LiCuIn₂S₄ (lithium copper indium sulfide) (I4̄, tetragonal) | r2SCAN | nearest neighbours (Cu–S): 2.32 Å | nearest neighbours (Li–S): 2.42 Å | nearest neighbours (In–S): 2.48 Å